Simulation summary

monoclinic Pd2Pt3Sn2 in C2/m, No. 12; r²SCAN; Pd 4d electron count per atom (filled states): 9.3; occupied Pd 4d band centre relative to EF: -3.07 eV; Pt 5d electron count per atom (filled states): 9.1; occupied Pt 5d band centre relative to EF: -3.14 eV; Sn 5s electron count per atom (filled states): 1.4; occupied Sn 5s band centre relative to EF: -8.17 eV
orthorhombic BaRh2Sn2 in Fddd, No. 70; r²SCAN; Ba 5p electron count per atom (filled states): 6.0; occupied Ba 5p band centre relative to EF: -13.82 eV; Rh 4d electron count per atom (filled states): 8.6; occupied Rh 4d band centre relative to EF: -2.44 eV; Sn 5s electron count per atom (filled states): 1.5; occupied Sn 5s band centre relative to EF: -7.79 eV
monoclinic ordered Zr2CoAs0.5P0.5 in Pm, No. 6; r²SCAN; As 4p electron count per atom (filled states): 3.8; occupied As 4p band centre relative to EF: -4.09 eV; P 3p electron count per atom (filled states): 3.8; occupied P 3p band centre relative to EF: -4.23 eV
MgMnP in Pnma; r²SCAN; Mn 3d electron count per atom (filled states): 5.8; occupied Mn 3d band centre relative to EF: -2.87 eV; P 3p electron count per atom (filled states): 4.6; occupied P 3p band centre relative to EF: -4.52 eV
monoclinic La2Y3Ga4 in P21/c, No. 14; r²SCAN; La 5d electron count per atom (filled states): 2.0; occupied La 5d band centre relative to EF: -1.35 eV; La 4f electron count per atom (filled states): 0.1; occupied La 4f band centre relative to EF: -0.78 eV; Y 4d electron count per atom (filled states): 1.9; occupied Y 4d band centre relative to EF: -1.42 eV
tetragonal YMn4P2 in P42/mnm, No. 136; r²SCAN; Y 4d electron count per atom (filled states): 2.4; occupied Y 4d band centre relative to EF: -3.17 eV; Mn 3d electron count per atom (filled states): 5.7; occupied Mn 3d band centre relative to EF: -2.88 eV; P 3p electron count per atom (filled states): 4.0; occupied P 3p band centre relative to EF: -4.81 eV
orthorhombic NaTl2SbS4 in Pmn21, No. 31; r²SCAN+rVV10; Tl 6s electron count per atom (filled states): 1.8; thallium 6s band centre (filled states only, valence band top at zero): -4.07 eV; Tl 6p electron count per atom (filled states): 1.0; Sb 5s electron count per atom (filled states): 1.3; antimony 5s band centre (filled states only, valence band top at zero): -10.76 eV; Sb 5p electron count per atom (filled states): 2.5
triclinic Ca2Zn(PO4)2·2H2O in P-1, No. 2; r²SCAN; Zn 3d electron count per atom (filled states): 10; zinc 3d band centre (filled states only, valence band top at zero): -3.87 eV; H 1s electron count per atom (filled states): 0.4; hydrogen 1s band centre (filled states only, valence band top at zero): -7.73 eV; P 3p electron count per atom (filled states): 1.0; phosphorus 3p band centre (filled states only, valence band top at zero): -4.77 eV
monoclinic Pt3AgB in C2/m, No. 12; r²SCAN; Pt 5d electron count per atom (filled states): 8.9; occupied Pt 5d band centre relative to EF: -3.47 eV; Ag 4d electron count per atom (filled states): 9.9; occupied Ag 4d band centre relative to EF: -4.17 eV; B 2p electron count per atom (filled states): 2.5; occupied B 2p band centre relative to EF: -5.46 eV
orthorhombic tantalum trialuminide in Pmmn, No. 59; r²SCAN; Ta 5d electron count per atom (filled states): 4.5; occupied Ta 5d band centre relative to EF: -2.35 eV; Al 3p electron count per atom (filled states): 2.1; occupied Al 3p band centre relative to EF: -4.17 eV
monoclinic Ba2Ru2Ge2N in C2/m, No. 12; r²SCAN; Ge 4p electron count per atom (filled states): 3.1; occupied Ge 4p band centre relative to EF: -2.65 eV; N 2p electron count per atom (filled states): 4.0; occupied N 2p band centre relative to EF: -5.14 eV
Fr4FeSbCl12 in P4/mmm; r²SCAN+U+rVV10; Fe 3d electron count per atom (filled states): 5.8; iron 3d band centre (filled states only, valence band top at zero): -5.56 eV; Sb 5s electron count per atom (filled states): 1.3; antimony 5s band centre (filled states only, valence band top at zero): -11.34 eV; Sb 5p electron count per atom (filled states): 2.2; Cl 3p electron count per atom (filled states): 5.5